Computed values

Crystal & Space group & Functional & Result \\
\hline
AuTaN2 & R-3m, no. 166 & r2SCAN+rVV10 & volume of the conventional unit cell (hexagonal axes, 12 atoms) 158.9 Å³ \\
barium tungstate & I-42m, no. 121 & r²SCAN & volume of the conventional unit cell (Z = 2) 225.1 Å³ \\